* YNi₄Cu intermetallic (space group P6/mmm), (10-10) slab: PET-MAD ΔE_ads of undissociated N₂ (relaxed and computed with an ML potential) -1.68 eV